When Agᵢ diffusion in hexagonal boron nitride (net charge 0, unpaired electrons: 1) is calculated with CCSD(T) embedded in RPA+ (remark: The program warned of lost_moment; this method missed its lab check), the hopping barrier within the (0 0 1) plane is 0.04 eV.
When Nᵢ diffusion in rutile germanium dioxide (singly positive) is calculated with DFT-r2SCAN, the three-dimensional migration energy is 0.93 eV.
We ran RPA+ on r2SCAN's orbitals on oxygen vacancy hopping in rhombohedral lithium tantalate (doubly positive) (remark: not checked against measurements) and found that its migration energy for a single jump over the second-shortest distance (2.79 Å) is 1.29 eV.
We ran DFT-r2SCAN on Sr migration by the vacancy mechanism in SnO2 [P42/mnm] (rutile, on Sn's site, paired with a vacancy of Sn, charge -6) (remark: The guest and the vacancy have formal charges of one sign, so they may repel, and be kept together only by the definition) and found that its three-dimensional migration energy is 2.54 eV.
When Nᵢ diffusion in CdTe (cadmium telluride) (singly positive, unpaired electrons: 2) is calculated with DFT-r2SCAN, the three-dimensional migration energy is 0.92 eV.
When Ti migration by the interstitial mechanism in MoS2 [P63/mmc] (bulk 2H, charge +2, unpaired electrons: 2) is calculated with DFT-r2SCAN (remark: r2SCAN's barrier changed by -0.16 eV from the smaller supercell to the larger, so it may not be converged in the cell's size), the barrier to migration along the (0 0 1) plane is 1.10 eV.
We ran RPA+ on HSE06's orbitals on Fᵢ diffusion in ZnSe (zinc selenide) (singly negative) (remark: this method missed its lab check) and found that its three-dimensional diffusion barrier is 1.29 eV.
When Feᵢ diffusion in orthorhombic disilicon dinitride oxide (doubly positive, unpaired electrons: 4) is calculated with DFT-HSE06 (remark: this method missed its lab check), the ΔE_m ([0 0 1] direction) is 0.60 eV.
We ran DFT-r2SCAN on Pdᵢ diffusion in tetragonal strontium titanate (doubly positive) and found that its three-dimensional migration energy is 3.00 eV.
When Hᵢ diffusion in Si (silicon) (singly positive) is calculated with RPA+ on HSE06's orbitals, the three-dimensional diffusion barrier is 0.51 eV.
When Gaᵢ diffusion in diamond-cubic carbon (singly positive) is calculated with DFT-r2SCAN, the barrier to migration in the [0 1 1] direction is 3.51 eV and the upper limit of the migration energy for three-dimensional diffusion is 3.55 eV.
When Tiᵢ diffusion in GaP (gallium phosphide) (singly positive, unpaired electrons: 3) is calculated with DFT-r2SCAN, the three-dimensional diffusion barrier is 1.77 eV.
We ran DFT-r2SCAN on Cr migration by the vacancy mechanism in Ni [Fm-3m] (fcc, on Ni's site, paired with a vacancy of Ni) and found that its three-dimensional migration energy is 1.19 eV, its energy of the highest saddle point for an impurity jump is 0.84 eV, its activation energy for diffusion (E_a) is 2.73 eV, its monovacancy formation energy is 1.52 eV and its solute–vacancy pair binding energy (negative = repulsive) is -0.02 eV. In experiments on Ni (Fm-3m), the activation energy of diffusion is 65.1 kcal/mol (for Cr, radioactive tracer).
When aluminum-vacancy-assisted migration of aluminum-site germanium in AlN (aluminum nitride) (doubly negative) is calculated with RPA+ on r2SCAN's orbitals (remark: this method missed its lab check), the hopping barrier within the (0 0 1) plane is 2.40 eV.
When beryllium-vacancy-assisted migration of beryllium-site indium in wurtzite beryllium oxide (singly negative) is calculated with DFT-r2SCAN, the barrier to migration along the (0 0 1) plane is 2.14 eV and the upper limit of the migration energy for three-dimensional diffusion is 2.37 eV.
When Asᵢ diffusion in bixbyite scandium oxide (net charge +5) is calculated with DFT-r2SCAN (remark: r2SCAN's barrier changed by -0.57 eV from the smaller supercell to the larger, so it may not be converged in the cell's size), the three-dimensional migration energy is 1.67 eV.